Simulation summary

ZnInAlS4 (I-4, no. 82) | DFT (r2SCAN) | volume of the conventional unit cell 317.9 Å³ | number of atoms in the cell 14
EuZrSiO5 (C2/c, no. 15) | DFT (r2SCAN) | volume of the conventional unit cell 429.1 Å³ | number of formula units Z 4